First-principles data

* chalcopyrite silver gallium ditelluride, Ag(i) migration, ion charge: 1, path: the easiest: r²SCAN+rVV10 on a learned potential's paths migration energy 0.13 eV
* Y3Al5O12 (Ia-3d), Ti migration by the interstitial mechanism, garnet, charge +4: DFT-r2SCAN (remark: In r2SCAN a form with the displaced host atom further from the guest, or the host further rearranged, lies up to 0.2 eV below the lowest compact form) ΔE_m for 3D migration 1.43 eV
* bixbyite scandium sesquioxide (#206), Cl(i) migration, singly negative: DFT-HSE06 (remark: In r2SCAN a form with the displaced host atom further from the guest, or the host further rearranged, lies up to 0.6 eV below the lowest compact form) ΔE_m for 3D migration 1.81 eV
* AlN (aluminium nitride), Ru(i) migration, doubly positive: DFT-HSE06 migration energy for two-dimensional diffusion in the (0 0 1) plane 3.45 eV
* fluorite-type calcium difluoride, H(i) migration, singly positive: DFT-r2SCAN (remark: this method missed its lab check) ΔE_m for three-dimensional migration 0.50 eV
* ZnSe, In migration by the interstitial mechanism, zinc-blende, charge +1: RPA+ on r²SCAN's orbitals (remark: this method missed its lab check) ΔE_m for three-dimensional migration 0.22 eV
* Al2O3 (C2/m), Zr migration by the interstitial mechanism, θ-phase, charge +2: DFT-HSE06 migration energy along [0 0 1] 1.83 eV
* LaVO3 (lanthanum vanadium trioxide) (#14), O(i) migration, ion charge: -2, path: the easiest: r²SCAN+U on a learned potential's paths migration energy 0.60 eV
* β-trisilicon tetranitride, H(i) migration, singly negative: DFT-HSE06 (remark: this method missed its lab check) migration energy along the [0 0 1] direction 0.78 eV
* GaAs (gallium monoarsenide), Hf–vacancy pair moving on the Ga sublattice, doubly negative: DFT-r2SCAN ΔE_m for 3D migration 1.94 eV, max. E_TS over solute jumps 0.49 eV
* black zinc diphosphide, Zn vacancy (V(Zn)) diffusion, ion charge: 2, path: the easiest: r²SCAN on a learned potential's paths migration energy 1.53 eV
* MgO (magnesium monoxide), Ti(i) migration, net charge +4: DFT-HSE06 (remark: In r2SCAN another form that isn't compact lies up to 0.3 eV below the one that the barrier counts from; this method missed its lab check) ΔE_m for three-dimensional migration 2.43 eV
* anatase titanium(IV) oxide (#141), Fe(i) migration, triply positive, unpaired electrons: 5: DFT-HSE06 ΔE_m for 3D migration 0.80 eV
* ZrSiO4, F migration by the interstitial mechanism, zircon-type, charge +1: RPA+ on HSE06's orbitals (remark: At the highest saddle the closed shell isn't the lowest electronic state; this method missed its lab check) migration energy along the [0 1 0] direction 1.93 eV
* Bi2S3 (bismuth sulphide) (#12), S vacancy (V(S)) diffusion, ion charge: -2, path: the easiest: HSE06 on a learned potential's paths migration energy 1.02 eV
* CdTe, Li migration by the interstitial mechanism, zinc-blende, charge +1: RPA+ on HSE06's orbitals (remark: this method missed its lab check) ΔE_m for three-dimensional migration 0.32 eV
* ordered Hf0.8Ti0.2C (#87), C vacancy (V(C)) diffusion, path: the easiest: r²SCAN on a learned potential's paths migration energy 4.07 eV
* CuAu-ordered copper indium disulfide (#115), Cu vacancy (V(Cu)) diffusion, ion charge: 1, path: the easiest: r²SCAN on a learned potential's paths migration energy 1.20 eV
* La2O3 (P-3m1), N migration by the interstitial mechanism, hexagonal, charge -3: DFT-r2SCAN migration energy for two-dimensional diffusion in the (0 0 1) plane 1.14 eV
* GaN (gallium mononitride), Zr–vacancy pair moving on the Ga sublattice, doubly negative: DFT-r2SCAN (remark: this method missed its lab check) ΔE_m for three-dimensional migration 2.61 eV
* AlAs (aluminium arsenide), Hf–vacancy pair moving on the Al sublattice, doubly negative: DFT-HSE06 ΔE_m for 3D migration 1.89 eV, max. E_TS over solute jumps 0.52 eV
* α-quartz silicon(IV) oxide, Br(i) migration, singly positive: RPA+ on HSE06's orbitals (remark: this method missed its lab check) migration energy along the [0 0 1] direction 0.45 eV
* β-gallium sesquioxide, S(i) migration, net charge 0: CCSD(T) embedded in RPA+ (remark: this method missed its lab check) migration energy along the [0 1 0] direction 0.43 eV
* ZnO (zinc monoxide), Cu(i) migration, singly positive: DFT-r2SCAN migration energy for two-dimensional diffusion in the (0 0 1) plane 0.47 eV, upper limit on E_mig for 3D diffusion 0.80 eV
* Pr(HF)(BF4)2F (#11), H vacancy (V(H)) diffusion, ion charge: 1, path: the easiest: HSE06 on a learned potential's paths migration energy 1.48 eV
* SiC, N migration by the interstitial mechanism, 4H, charge -1: DFT-HSE06 (remark: this method missed its lab check) barrier height for (0 0 1) in-plane migration 2.68 eV
* GaP, Mg migration by the interstitial mechanism, zinc-blende, charge +2: DFT-HSE06 ΔE_m for three-dimensional migration 1.05 eV
* zinc-blende boron monoarsenide, Zr(i) migration, net charge 0: RPA+ on HSE06's orbitals (remark: this method missed its lab check) ΔE_m for three-dimensional migration 2.34 eV
* beta-NaFeO2-type zinc germanium dinitride, Zn vacancy (V(Zn)) diffusion, ion charge: 2, path: the easiest: r²SCAN on a learned potential's paths migration energy 1.25 eV
* tetragonal perovskite barium metatitanate, Ba vacancy (V(Ba)) diffusion, ion charge: 2, path: the easiest: r²SCAN on a learned potential's paths migration energy 4.24 eV
* monoclinic hafnium(IV) oxide, Fe(i) migration, net charge 0, unpaired electrons: 2: CCSD(T) embedded in RPA+ (remark: The program warned of embedding_open_shell_cut and embedding_orbital_count_uncertain; this method missed its lab check) barrier height for (1 0 0) in-plane migration 2.48 eV
* bulk 2H-moly disulfide (#194), Ti(i) migration, doubly positive, unpaired electrons: 2: DFT-r2SCAN (remark: r2SCAN's barrier changed by -0.16 eV from the smaller supercell to the larger, so it may not be converged in the cell's size) migration energy for two-dimensional diffusion in the (0 0 1) plane 1.10 eV